{"compound": "Al2Fe7Si4", "space_group": "P6/mmm, hexagonal", "method": "a search for other structures (r²SCAN, from learned potentials' guesses)", "ΔE from this crystal to the lowest-energy alternative found by structure search [meV per atom]": -66}